La2CoNiGa (space group #44); r2SCAN; net magnetic moment: 1.44 μB/formula unit
CoPdCu (space group P3m1); r2SCAN (remark: another spin order may be lower); magnetic moment per formula unit: 2.22 μB
KCrOsO6 (space group P312); HSE06 (remark: not the ground state); total spin moment per formula unit: 3.00 μB
Ti2SnO5 (space group P-1); r2SCAN+rVV10; total magnetic moment: 0.00 μB/formula unit
UAu4Al (space group #216); LDA (VWN) (remark: another spin order may be lower); total magnetic moment: 2.83 μB/formula unit
Hg2Ta2O7 (space group #15); r2SCAN; net moment: 0.00 μB per formula unit
Li2GaAlTe4 (space group #82); r2SCAN+rVV10; net magnetic moment: 0.00 μB per formula unit
GeBrCl (space group #12); rev-vdW-DF2; total spin moment: 0.00 μB/formula unit
uranium dinitride (UN2) (space group #136); r2SCAN; total magnetic moment: 0.00 μB per formula unit
LiRh2Sb (space group #216); r2SCAN; net magnetic moment per formula unit: 0.00 μB
Ba2Bi2Nb3O12 (space group #139); r2SCAN; total spin moment: 0.00 μB/formula unit
CuFeSb (space group #129); PBEsol; net moment: 2.21 μB/formula unit
Ga7As3O18 (space group P2/m); r2SCAN+rVV10; net magnetic moment per formula unit: 0.00 μB
Cr2O3F (space group #38); r2SCAN+U; total magnetic moment: 5.00 μB per formula unit
Hf4AlAs (space group I422); r2SCAN; net magnetic moment per formula unit: 0.00 μB
CuInXeBr4 (space group #15); r2SCAN+rVV10; net moment: 0.00 μB per formula unit
YMn2Si2 (space group I4/mmm); mBEEF (remark: other calculations of this phase find no net moment); net magnetic moment: 4.48 μB/formula unit
vanadium dioxyfluoride (VO2F) (space group #15); r2SCAN+U+rVV10; total magnetic moment: 0.00 μB per formula unit
ZrRe47 (space group #189); r2SCAN; net moment: 0.00 μB/formula unit
Ti2N2F (space group #139); r2SCAN; magnetic moment per formula unit: 0.00 μB
Ir4CoCu4Al7 (space group Cmm2); PBE (remark: another spin order may be lower); total magnetic moment: 2.39 μB/formula unit
Na3BO3 (space group P21/c); r2SCAN+rVV10; total spin moment per formula unit: 0.00 μB
Ir2PbSn2 (space group #194); r2SCAN; total magnetic moment: 0.00 μB/formula unit
Ca2Zn3Ga5 (space group #115); r2SCAN+rVV10; magnetic moment: 0.00 μB/formula unit